First-principles data

- rhombohedral TlBiS2 (thallium bismuth sulfide) (R-3m), sulfur on the bismuth site (S_Bi): r2SCAN+rVV10 with HSE06 band edges zero phonon line (electron capture at charge 0) 0.63 eV, relaxation energy (electron capture at charge 0) 0.27 eV, mean phonon energy (electron capture at charge 0) 23 meV, lower bound on the Huang Rhys factor (electron capture at charge 0) 11.8, classical barrier to nonradiative capture (electron capture at charge 0) 0.12 eV, emission peak if radiative (electron capture at charge 0) 0.36 eV
- SiN2 (Pa-3), interstitial H: r2SCAN with HSE06 band edges zero phonon line (electron capture at charge +1) 3.98 eV, relaxation energy (electron capture at charge +1) 3.41 eV